Computed values

| Crystal | Symmetry | Theory | Remark | Result | expt. |
|---|---|---|---|---|---|
| BaPdAuGa2 | P4/nmm | r2SCAN | - | imaginary part of the interband dielectric function at 3 eV 6.3; imaginary part of the interband dielectric function at 5 eV 6.8 | - |
| (H₃O)₂HfF₆ | C2/c | r2SCAN+rVV10 | - | average volume per atom 8.9 A^3/atom | - |
| Tl₃CoCl₅ | I4/mcm | r2SCAN+U+rVV10 | - | d_NN(Co–Cl) 2.27 angstrom; d_NN(Tl–Cl) 3.11 angstrom | - |
| AuCrSe₄ | P2/m | r2SCAN | - | phonon free energy F_ph(50 K) 29 meV per atom; phonon free energy F_ph(100 K) 24 meV per atom; phonon free energy F_ph(200 K) 3 meV per atom; phonon free energy F_ph(298 K) -28 meV per atom; phonon free energy F_ph(600 K) -169 meV per atom; phonon free energy F_ph(1000 K) -415 meV per atom | - |
| Ba₂CaYTe₄ | P2/m | r2SCAN+rVV10 | - | width of the energy range where the principal components of Re ε differ in sign 0.00 eV; absorptive part ε_2 of the interband dielectric function averaged from 800 to 2500 nm 0.74 | - |
| LN-type ZnTiO₃ | - | HSE06 | - | calculated min. direct gap 4.64 eV; calculated band gap including spin-orbit coupling 4.55 eV | ZnTiO3 (R-3): band gap 3.1 eV, band gap 3.06 eV |
| C₁₀H₁₀Br₂Cl₄CoN₂ | P1̄ | r2SCAN+rVV10 | - | m_e* (DOS) 4.6 m_0; effective conduction band density of states (300 K) 2.5e+20 cm^-3; ΔE to next CB (same spin) 0.18 eV; energy offset to the CBM of the other spin channel 0.02 eV; m_h* (DOS) 14 m_0; effective valence band density of states (300 K) 1.3e+21 cm^-3 | - |
| Ca₂Cu₂Sn₃ | Cmcm | r2SCAN | - | unscreened free-carrier plasma energy ħω_p 3.80 eV; lowest of the three principal unscreened plasma energies 2.63 eV; lowest plasmon frequency 13.16 eV; absorptance averaged over the solar spectrum in the opaque limit 48 %; visible transmittance T_vis at a film thickness of 10 nm 22 %; width of the energy range where the principal components of Re ε differ in sign 0.00 eV | - |
| YCuW₂O₈ | P1̄ | PBEsol | without LO-TO splitting | highest-frequency Γ mode without LO–TO splitting 897 1/cm | - |
| C₁₂H₁₆N₆Zn | Fddd | r2SCAN+rVV10 | - | m_e* 5.50 m_0 | - |
| C₇H₁₅BrN₂O | P2₁ | r2SCAN+rVV10 | - | average volume per atom 9.7 A^3/atom | - |
| NdBi₂O₄Br | P4/mmm | r2SCAN shifted to the HSE06 gap | 4f levels left out | calculated absorption onset relative to the band gap 0.91 eV; direct absorption onset at α = 10 μm⁻¹ 4.15 eV; α_direct at λ = 589 nm 0.00 per μm; η_max of an ideal 0.5 μm thick solar cell (direct transitions only) 3.2 % | - |